Simulation summary

Q: What does BEEF-vdW, on RPBE's structures give for the (110) surface of V [Im-3m] (slab: large)?
A: The CO adsorption energy (BEEF-vdW) is -2.42 eV.